## NaCaMgCrSi4O12 (space group C2)
r²SCAN+U results
N_v at 300 K: 9.2e+20 cm⁻³
separation of the two highest valence bands in the VBM spin channel: 0.06 eV
absolute energy difference between the majority- and minority-spin VBMs: 0.82 eV

## C3H8CuN2O4 (space group P21/c)
r²SCAN+rVV10 results
N_v at 300 K: 1.1e+21 cm⁻³
separation of the two highest valence bands in the VBM spin channel: 0.00 eV

## Sr2GaWO6 (space group P21/c)
r²SCAN+U results
N_v at 300 K: 2.9e+20 cm⁻³
separation of the two highest valence bands in the VBM spin channel: 0.00 eV
absolute energy difference between the majority- and minority-spin VBMs: 2.22 eV

## CsLiUTe3 (space group Cmcm)
r²SCAN+rVV10 results
N_v at 300 K: 1.8e+19 cm⁻³
separation of the two highest valence bands in the VBM spin channel: 0.05 eV
absolute energy difference between the majority- and minority-spin VBMs: 0.65 eV

## MnSn2F6 (space group C2/c)
r²SCAN+U results
N_v at 300 K: 4.8e+19 cm⁻³
separation of the two highest valence bands in the VBM spin channel: 0.08 eV
absolute energy difference between the majority- and minority-spin VBMs: 0.10 eV

## Ni2FeO2(BO3) ludwigite
r²SCAN+U results
N_v at 300 K: 9e+19 cm⁻³
separation of the two highest valence bands in the VBM spin channel: 0.00 eV
absolute energy difference between the majority- and minority-spin VBMs: 0.08 eV

## K3Ba2NpO6 (space group C2/m)
r2SCAN results
N_v at 300 K: 8.5e+20 cm⁻³
separation of the two highest valence bands in the VBM spin channel: 0.48 eV
absolute energy difference between the majority- and minority-spin VBMs: 2.09 eV

## LiPbNpBr6 (space group P-31c)
r²SCAN+rVV10 results
N_v at 300 K: 7.2e+20 cm⁻³
separation of the two highest valence bands in the VBM spin channel: 0.00 eV
absolute energy difference between the majority- and minority-spin VBMs: 1.49 eV

## Rb5OsO6 (space group C2/m)
r2SCAN results
N_v at 300 K: 8.6e+20 cm⁻³
separation of the two highest valence bands in the VBM spin channel: 1.68 eV
absolute energy difference between the majority- and minority-spin VBMs: 1.45 eV

## Li3La2PuSe6 (space group C2/m)
r²SCAN+rVV10 results
N_v at 300 K: 6.9e+20 cm⁻³
separation of the two highest valence bands in the VBM spin channel: 0.09 eV
absolute energy difference between the majority- and minority-spin VBMs: 0.88 eV

## MgV5O10 (space group P1)
r²SCAN+U results
N_v at 300 K: 1.1e+20 cm⁻³
separation of the two highest valence bands in the VBM spin channel: 0.38 eV
absolute energy difference between the majority- and minority-spin VBMs: 2.46 eV

## CoMn5(PO4)6 (space group P1)
r²SCAN+U results
N_v at 300 K: 2.2e+20 cm⁻³
separation of the two highest valence bands in the VBM spin channel: 0.20 eV
absolute energy difference between the majority- and minority-spin VBMs: 0.24 eV

## MnPaI6 (space group C2/m)
r²SCAN+U+rVV10 results
N_v at 300 K: 2.6e+21 cm⁻³
separation of the two highest valence bands in the VBM spin channel: 1.03 eV
absolute energy difference between the majority- and minority-spin VBMs: 1.17 eV

## Fe2CrO4 (space group P41)
r²SCAN+U results
N_v at 300 K: 2e+21 cm⁻³
separation of the two highest valence bands in the VBM spin channel: 0.00 eV
absolute energy difference between the majority- and minority-spin VBMs: 0.70 eV

## Na3CrV2S6 (space group C2/m)
r2SCAN results
N_v at 300 K: 1.2e+20 cm⁻³
separation of the two highest valence bands in the VBM spin channel: 0.12 eV
absolute energy difference between the majority- and minority-spin VBMs: 0.72 eV

## C24H32N6NiO12 (space group P-1)
r²SCAN+rVV10 results
N_v at 300 K: 2.5e+20 cm⁻³
separation of the two highest valence bands in the VBM spin channel: 0.09 eV
absolute energy difference between the majority- and minority-spin VBMs: 0.34 eV

## Rb2MnVF6 (space group Fm-3m)
r²SCAN+U results
N_v at 300 K: 3.7e+21 cm⁻³
separation of the two highest valence bands in the VBM spin channel: 0.00 eV
absolute energy difference between the majority- and minority-spin VBMs: 2.08 eV

## Na3Co(CO3)2Cl (space group Fd-3)
r²SCAN+U results
N_v at 300 K: 9.5e+20 cm⁻³
separation of the two highest valence bands in the VBM spin channel: 0.00 eV
absolute energy difference between the majority- and minority-spin VBMs: 0.18 eV

## Gd(NO3)3·6H2O (space group P-1)
r²SCAN+rVV10 results
N_v at 300 K: 1e+21 cm⁻³
separation of the two highest valence bands in the VBM spin channel: 0.00 eV
absolute energy difference between the majority- and minority-spin VBMs: 0.08 eV

## CsCuRhCl6 (space group C2)
r²SCAN+rVV10 results
N_v at 300 K: 4.4e+20 cm⁻³
separation of the two highest valence bands in the VBM spin channel: 0.13 eV
absolute energy difference between the majority- and minority-spin VBMs: 0.16 eV

## NiCr(PO4)2 (space group P1)
r²SCAN+U results
N_v at 300 K: 3.2e+20 cm⁻³
separation of the two highest valence bands in the VBM spin channel: 0.00 eV
absolute energy difference between the majority- and minority-spin VBMs: 0.16 eV

## CrPaZrO6 (space group P-31c)
r²SCAN+U results
N_v at 300 K: 2.2e+20 cm⁻³
separation of the two highest valence bands in the VBM spin channel: 0.17 eV
absolute energy difference between the majority- and minority-spin VBMs: 0.31 eV

## elpasolite K2NaCrF6
r²SCAN+U results
N_v at 300 K: 2.5e+21 cm⁻³
separation of the two highest valence bands in the VBM spin channel: 0.00 eV
absolute energy difference between the majority- and minority-spin VBMs: 2.28 eV

## Th4PaO10 (space group I4/m)
r2SCAN results
N_v at 300 K: 2.2e+20 cm⁻³